Within hybrid DFT (HSE06), ScGaO3 (space group C2/m) is found to have a theoretical least direct gap of 5.33 eV. Within DFT (r2SCAN), ordered Zr0.5Ti0.5V2 (space group I-4m2) is found to have a bulk modulus of 113 GPa. V2Mn3CoPb2 (space group R3m) was studied in MACE-MPA-0 (machine-learned potential), where its lowest optical phonon at the zone centre (negative if imaginary) equals 60.62 cm⁻¹. Within r2SCAN + SOC, Mn3Ni9Ga4 (space group P4/mmm) is found to have a spin magnetisation of 0.94 T. SrYCuSe2S (space group Cmcm) was studied in DFT (r2SCAN), where its electronic permittivity equals 6.61, its ionic permittivity equals 8.03, its refractive index equals 2.57, its birefringence equals 0.149, its reflectance below the gap equals 0.194 and its electronic polarisability equals 21.7 Å³ per formula unit. Within DFT (r2SCAN), HfNbAl2 (space group P4/mmm) is found to have an interband ε2 (0.5 eV) of 40, an interband ε2 (0.75 eV) of 45, an interband ε2 (1 eV) of 32, an interband ε2 (1.25 eV) of 26, an interband ε2 (1.5 eV) of 23 and an interband ε2 (2 eV) of 13. LaRuGa (space group C2/m) was studied in DFT (r2SCAN), where its field gradient Vzz (La) equals 21.5 ×10²¹ V/m², its field gradient's asymmetry (La) equals 0.06, its quadrupole coupling size (La) equals 107 MHz, its highest NQR line (La) equals 22.9 MHz, its field gradient Vzz (Ru) equals 17.7 ×10²¹ V/m² and its field gradient's asymmetry (Ru) equals 0.56. Sb replacing Se (Sb_Se) (site 4 of 8) in WTiMo2Se8 (space group Cm) (1 in 16) was studied in GFN1-xTB (tight binding) (remark: doubtful: the cell isn't fully relaxed), where its density of states within about 0.4 eV of the Fermi level equals 0.670 states/eV per atom. Y6PdTe2 (space group Pnma) was studied in r2SCAN+rVV10, where its volume equals 28 Å³ per atom. the BaTixGe1−xO3 (x = 0.5)/La0.5Bi0.5Ga0.25Sc0.75O3 interface grown on BaTi0.5Ge0.5O3(001) was studied in a dielectric-dependent hybrid + SOC, where its hole barrier from the first layer into the second equals -0.846 eV, its theoretical first layer's gap equals 4.28 eV and its theoretical second layer's gap equals 3.78 eV. Within DFT (r2SCAN), Zr2Zn2Al (space group Cmmm) is found to have an elastic constant (C44) of 66.5 GPa, an elastic constant (C55) of 93.7 GPa and an elastic constant (C66) of 90.2 GPa. Within DFT (r2SCAN), ZrSnO4 (space group C2/c) is found to have an elastic constant (C46) of -3.3 GPa. Within DFT (r2SCAN), Na2N2Cl (space group C2/m) is found to have a density of states within about 0.4 eV of the Fermi level of 0.403 states/eV per atom and a highest zone-centre vibration of the computed cell of 1919 cm⁻¹. Within DFT (r2SCAN), W5NiIr4 (space group P4/mmm) is found to have an interband ε2 (0.5 eV) of 51, an interband ε2 (0.75 eV) of 42, an interband ε2 (1 eV) of 33, an interband ε2 (1.25 eV) of 32, an interband ε2 (1.5 eV) of 29 and an interband ε2 (2 eV) of 29. Within DFT (r2SCAN), VAu7 (space group Fm-3m) is found to have a states at the Fermi level of 0.43 per eV per atom. Li2W2O7 (space group P-1) was studied in r2SCAN shifted to the HSE06 gap, where its refractive index at long wavelengths equals 1.98, its electronic permittivity equals 3.93, its refractive index at 589 nm equals 2.03, its birefringence at long wavelengths equals 0.107, its birefringence at 589 nm equals 0.115 and its Abbe number equals 30. Within r2SCAN+rVV10, BaGdCuTeSe2 (space group Cmcm) is found to have an electron density of states mass of 0.78 m_e, an effective density of conduction states at 300 K of 1.7e+19 per cm³, a distance to the next conduction band of its spin of 0.33 eV, a hole mass of 0.58 m_e, a hole density of states mass of 0.80 m_e and an effective density of valence states at 300 K of 1.8e+19 per cm³. Within r2SCAN+rVV10 with HSE06 band edges, a monoclinic HfTe3 (001)/cubic Mg2Sn (111) stack (remark: this method failed a lab check: a barrier's change between two metals on one substrate) is found to have an electron barrier of 0.394 eV and a hole barrier of -0.353 eV. Nd3GaO6 (space group Cmc21) was studied in DFT (r2SCAN), where its bulk modulus equals 137 GPa. Within DFT (r2SCAN), ScPtZnAl (space group F-43m) is found to have a volume of 16 Å³ per atom. Within DFT (r2SCAN), Cs4MgIn2As4 (space group Pccm) is found to have a magnetic moment of 0.0 μB per atom. Ag2InSbS4 (space group Pmn21) was studied in r2SCAN+rVV10, where its electron mass (along c) equals 0.34 m_e, its electron mass (along a) equals 0.47 m_e and its electron mass (along b) equals 0.55 m_e. LaMnN3 (space group C2/m) was studied in hybrid DFT (HSE06), where its theoretical band gap equals 1.9 eV. Within r2SCAN+U, LaAlNpO6 (space group P-31c) is found to have a quadrupole coupling size (Al) of 0.394 MHz, a highest NQR line (Al) of 0.118 MHz, a field gradient Vzz (O) of -2.45 ×10²¹ V/m², a field gradient's asymmetry (O) of 0.70, a quadrupole coupling size (O) of 1.52 MHz and a highest NQR line (O) of 0.421 MHz.